Calculated properties

At the DFT-r2SCAN level, Mn3Ge [#221] (remark: doubtful) shows a volume of the conventional unit cell (Z = 1) of 54.17 Å³.

At the DFT-r2SCAN level, CsRb2AgF4 [Imm2] shows a unit-cell volume (16 atoms) of 349.9 Å³.

According to DFT-r2SCAN, Ba3SrSn2Te6 [#8] has a volume of the unit cell of 947.0 Å³ and a number of atoms in the cell of 24.

At the DFT-r2SCAN level, Lu2Ti2O5Se2 [#139] shows a volume of the unit cell (Z = 2) of 339.9 Å³.